First-principles data

hybrid DFT (HSE06) run on CdGe0.25Si0.75As2 (I-42d), random alloy finished: calculated band gap = 1.23 eV
HSEsol run on ScPdCuSn (F-43m), (110) surface, 9.1 Å film finished: calculated band gap = 0.00 eV
DFT (r2SCAN) run on Mg2CoIrAs2 (Ibam) finished: calculated band gap = 0.00 eV
hybrid DFT (HSE06) run on CaRhIrSi2 (I-4m2) finished: calculated band gap = 0.00 eV
hybrid DFT (HSE06) run on Cu2GeS2Se (Imm2), (001) plane strained biaxially by +1% (remark: doubtful) finished: calculated band gap = 0.70 eV
r2SCAN+SOC run on SrPd2Sn2 (C2/m) finished: calculated band gap = 0.00 eV
hybrid DFT (HSE06) run on Na4BaAs2 (R-3m), (11-20) surface, 12.5 Å film finished: calculated band gap = 0.92 eV
DFT (r2SCAN) run on CaMgPd (Pnma) finished: calculated band gap = 0.00 eV
TASK run on stannite-type CuMn2InSe4 (I-42m), (001) plane strained biaxially by -2.25% finished: calculated band gap = 1.68 eV
hybrid DFT (HSE06) run on Ce2UO6 (P-3m1) finished: calculated band gap = 0.24 eV
hybrid DFT (HSE06) run on LiInNpCl6 (P-31c) finished: calculated band gap = 2.00 eV
HSEsol+SOC run on BaCaMg (P4/nmm) finished: calculated band gap = 0.00 eV
G0W0 with spin-orbit coupling run on La3AlO6 (Cmc21) finished: calculated band gap = 6.87 eV
hybrid DFT (HSE06) run on Po(NS)(NS2)7(AsF6)8 (Cm) finished: calculated band gap = 1.60 eV
r2SCAN+rVV10 run on SrYCuTe3 (Cmcm) finished: calculated band gap = 0.85 eV
hybrid DFT (HSE06) run on Tl2TcClF5 (I4mm) finished: calculated band gap = 3.88 eV
DFT (r2SCAN) run on K2Na2IrO4 (P21/c) finished: calculated band gap = 1.21 eV
hybrid DFT (HSE06) run on BSiGeP (P-4) finished: calculated band gap = 0.92 eV
hybrid DFT (HSE06) run on Ba2LaRuO6 (R-3) finished: calculated band gap = 2.43 eV
hybrid DFT (HSE06) run on Sb2OSeS (C2/m) finished: calculated band gap = 1.62 eV
DFT (r2SCAN) run on MoSi2-type Cr2Al finished: calculated band gap = 0.00 eV
hybrid DFT (HSE06) run on C3H6Br2Cu2N6 (P21/m) finished: calculated band gap = 4.07 eV
r2SCAN+rVV10 run on K2Mg2S3 (C2/c) finished: calculated band gap = 3.47 eV
DD-RSH-CAM with spin-orbit coupling run on gamma-copper monoiodide finished: calculated band gap = 3.61 eV; vs experiment: band gap = 3.12 eV (zincblende, direct, T up to about 10 K)